Computed values

crystal; symmetry; method; width of the transparency window above the lowest plasmon [eV]; spectral bandwidth of optical hyperbolicity [eV]; C* (CIE L*C*h); CIELAB a*; yellowness (b*); smallest principal value of ħω_p [eV]
tetragonal Bi4 Nd4 O6 Sr2 Te1 Y2; I4/mmm; r2SCAN; 0.35; 1.69; 33; 32; -5; 0.08